Simulation summary

Ti5Al2C3 MAX phase by r²SCAN -> mean linear CTE at 300 K 6.6 ppm/K, average linear thermal expansion coefficient between 300 and 1000 K 7.8 ppm/K, fully quasi-harmonic thermal expansion coefficient at 300 K 6.7 ppm/K, Gruneisen constant at 300 K 1.27, rate of pressure rise with temperature at constant volume at 300 K 3.0 MPa/K, volumetric expansion from zero-point vibrations relative to the static lattice 0.63 % of volume
BaZnSn in P63/mmc, holes by r2SCAN+SOC (remark: The undoped crystal's own electrons and holes change the coefficient by 10 μV/K or more up to 10²⁰ per cm³ at 300 K, up to 10²⁰ at 600 K and up to 10²¹ at 900 K, and the second set's often at heavier doping and lower temperature too. Those values, of which some even have their sign reversed, hang on the overlap, and on giving electrons and holes the same relaxation time. r2SCAN can close a real gap) -> thermoelectric power (TEP) at 300 K with doping of 1e+19 per cubic centimetre -6 μV K⁻¹, thermoelectric power (TEP) at 300 K with doping of 1e+21 per cubic centimetre 14 μV K⁻¹
orthorhombic Cu2GeSe3 in #44 by r2SCAN+SOC (remark: The undoped crystal's own electrons and holes change the coefficient by 10 μV/K or more up to 10²¹ per cm³ at 300 K, up to 10²¹ at 600 K and up to 10²¹ at 900 K, and the second set's often at heavier doping and lower temperature too. Those values, of which some even have their sign reversed, hang on the overlap, and on giving electrons and holes the same relaxation time. r2SCAN can close a real gap) -> undoped electrical conductivity over relaxation time along the a axis at 300 K 47 ×10¹⁸ per Ω m s, undoped electrical conductivity over relaxation time along the a axis at 600 K 55 ×10¹⁸ per Ω m s, undoped electrical conductivity over relaxation time along the a axis at 900 K 66 ×10¹⁸ per Ω m s, b-axis electrical conductivity per relaxation time σ/τ of the undoped material at 300 K 14 ×10¹⁸ per Ω m s, b-axis electrical conductivity per relaxation time σ/τ of the undoped material at 600 K 15 ×10¹⁸ per Ω m s, b-axis electrical conductivity per relaxation time σ/τ of the undoped material at 900 K 16 ×10¹⁸ per Ω m s
Co4PdNi in Cm by PBEsol -> cell parameter a 8.328 angstrom, unit-cell parameter b 2.529 angstrom, unit-cell parameter c 7.034 angstrom, crystallographic density Dx 9.898 g/cm^3, mean nearest-neighbour distance 2.437 angstrom, interaxial angle β in the conventional cell 114.8 degrees
HfMn2Pt9 in #164 by r²SCAN -> bulk elastic modulus 234 GPa
SrZrBi3 in #57 by r2SCAN+rVV10 -> average QTAIM charge of Sr 1.38 e, average QTAIM charge of Zr 1.28 e, average QTAIM charge of Bi -0.89 e
Y2Ru3Al in #194 by r²SCAN -> E_form -0.47 eV per atom
Au2Cl3 in #43 by HSE06 -> calculated smallest valence-to-conduction band separation at the same k-point 1.17 eV
Ni2Cu in #71 by r²SCAN -> calculated band-gap energy 0.00 eV
tetragonal PtS, +2% uniaxial deformation along [100] by PBEsol (remark: without LO-TO splitting) -> ω_max(Γ) 474 1/cm
ZrGeTe4 in #36, H interstitial by r2SCAN+rVV10 with HSE06 band edges -> (+1/−1) thermodynamic transition level above the valence band edge 0.22 eV, (+1/−1) thermodynamic transition level below the conduction band edge 0.53 eV
Ca2In on InGaAs2(001) by r²SCAN -> interfacial energy σ -1.34 J/m²
Rb5KI6 in #12 by r2SCAN+rVV10 -> valence-band separation Ev1 − Ev2 0.00 eV
Ba5Cr5O14 in #12 by r2SCAN+U (remark: has imaginary modes; may be too low, without LO-TO splitting) -> high-frequency edge of the phonon DOS 821 1/cm
HfTiB4 in #191 by r²SCAN -> plasma energy 4.18 eV, rms Fermi velocity ⟨v_F²⟩^(1/2) 7.53 ×10⁵ m/s, ρ0 × λ 22.2 ×10⁻¹⁶ Ω m², plasma frequency along the direction where it is lowest 3.78 eV, largest principal plasma frequency 4.37 eV, ρ0λ along the best axis 19.9 ×10⁻¹⁶ Ω m²
Pd3Pt3Ga2 in #47 by r²SCAN -> single-crystal elastic constant C11 255 GPa, single-crystal elastic constant C12 178 GPa, single-crystal elastic constant C13 181 GPa, single-crystal elastic constant C22 261 GPa, single-crystal elastic constant C23 184 GPa, single-crystal elastic constant C33 262 GPa
Mn3Fe in #139 by r²SCAN -> real part of the dielectric constant at a wavelength of 633 nm 0.64, ε2 at 633 nm 26
YCo6Si4 in #187 by r²SCAN -> average Bader volume per Y atom 13.4 Å^3, average Bader volume per Co atom 12.0 Å^3, average Bader volume per Si atom 11.9 Å^3
cubic ZrO2(110) grown on tetragonal AlInP2(100) [zincblende (110)] by r2SCAN+rVV10 -> work of separation (WoS) 1.28 J/m², closest atomic contact across the interface 1.72 angstrom, potential step due to the interface dipole -1.77 eV
C8H9CuN5O3S in P-1 by r2SCAN+rVV10 -> E_hull 383 meV atom⁻¹, atomization energy per atom 4.62 eV per atom, crystallographic density Dx 1.96 g/cm^3
Ca2Pd3P in R-3m by r²SCAN -> partial DOS of Ca 3d states at EF per eV and Ca atom 0.42, partial DOS of Pd 4d states at EF per eV and Pd atom 0.18, partial DOS of P 3p states at EF per eV and P atom 0.27
C17H15ClO3S in #2 by r2SCAN+rVV10 -> unsigned quadrupole coupling constant (QCC) of Cl 68.3 MHz, highest Cl NQR frequency 34.2 MHz
Hf2Mn3Ni in R-3m by r2SCAN+SOC -> Ni orbital magnetic moment (spin quantization axis along c) 0.054 μ_B, Ni orbital magnetic moment (spin quantization axis along a) 0.045 μ_B
CaGe2 in #164 by r²SCAN -> absorptive part of the interband relative permittivity at 3 eV 22, absorptive part of the interband relative permittivity at 5 eV 8.4
Sn5Si3 in #38 by HISS -> mean atomic volume 28.4 Å3/atom
TaNb4Ru5 in P2/m, at 7.5 GPa by revTPSS -> near-Fermi-level density of states (DOS, window half-width ≈ 0.2 eV) 0.659 states/eV per atom
Mg5Pt4Cu in #123 by r²SCAN -> bulk elastic modulus 120 GPa
Mg4ZnO5 in #166 by r2SCAN50 -> calculated smallest valence-to-conduction band gap at the same k-point 8.937 eV
BaAlSbS4 in #11 by r2SCAN+rVV10 -> CBM effective mass 1.10 mₑ
LaRhP in #109, -1.6% uniaxial deformation along [110] by optB88-vdW -> near-Fermi-level density of states (DOS, window half-width ≈ 0.2 eV) 0.547 states/eV per atom, strain-induced change in total energy 1.796 meV atom⁻¹, uniaxial stress (tension positive) -1.843 GPa
TaWIr2 in #123, Mössbauer hyperfine parameters of 193Ir by r²SCAN -> iridium isomer shift referenced to metallic iridium 0.83 mm/s
CoNi2Ga in #123 by PBEsol+DMFT -> largest screened d-shell local moment in the paramagnetic phase 1.164 μ_B, maximum instantaneous local moment of a d shell 1.666 μ_B, mass enhancement m*/m 3.043